Q: What does PBEsol give for Hf2Si (#189)?
A: The S-wave velocity of the polycrystalline material is 2.758 km/s and the Debye temperature (elastic) is 344.8 K.

Q: What does MACE-MPA-0 (machine-learned potential) give for FeW3B4 (Pc)?
A: The S-wave velocity of the polycrystalline material is 3.426 km/s and the Debye temperature (elastic) is 527.6 K.

Q: What does LDA give for Ag2CdSnSe2S2 (Pm)?
A: The S-wave velocity of the polycrystalline material is 1.499 km/s and the Debye temperature (elastic) is 173.1 K.

Task: estimate the PET-OMat-S (machine-learned potential) result for ordered BeGeP0.5As0.5Bi (#1).
Answer: S-wave velocity of the polycrystalline material 2.432 km/s and Debye temperature (elastic) 280.3 K

Q: What does PBEsol give for ordered KNa0.5Li0.5Te0.75Se0.25 (#42)?
A: The S-wave velocity of the polycrystalline material is 1.865 km/s and the Debye temperature (elastic) is 197.9 K.

Q: What does HSE06 give for LaTi2CoIr (Cmcm)?
A: The S-wave velocity of the polycrystalline material is 1.724 km/s and the Debye temperature (elastic) is 219.4 K.

Task: estimate the SevenNet-0 (machine-learned potential) result for CoNi3TaZr (#8) (ordered, space group Cm, 42% unlike pairs).
Answer: S-wave velocity of the polycrystalline material 2.132 km/s and Debye temperature (elastic) 302.1 K

Q: What does Stillinger-Weber (force field) give for ordered ZnS0.5Se0.25Te0.25 (#39)?
A: The S-wave velocity of the polycrystalline material is 2.709 km/s and the Debye temperature (elastic) is 318.1 K.

Q: What does PBEsol give for K2S2SbScTe2 (#10)?
A: The S-wave velocity of the polycrystalline material is 2.322 km/s and the Debye temperature (elastic) is 249.8 K.

Task: estimate the HSE06 result for PdPtRhSc (#47).
Answer: S-wave velocity of the polycrystalline material 2.643 km/s and Debye temperature (elastic) 354.3 K

Task: estimate the HSE06 result for LaGaSe2 (Pmn21).
Answer: S-wave velocity of the polycrystalline material 2.466 km/s and Debye temperature (elastic) 278.8 K

Q: What does PET-OMat-S+D3(BJ) (machine-learned potential) give for Ag2ZnSiSe2S2 (Pc)?
A: The S-wave velocity of the polycrystalline material is 1.877 km/s and the Debye temperature (elastic) is 224.7 K.

Q: What does PBEsol give for B2AsSb (R3m)?
A: The S-wave velocity of the polycrystalline material is 4.184 km/s and the Debye temperature (elastic) is 547.6 K.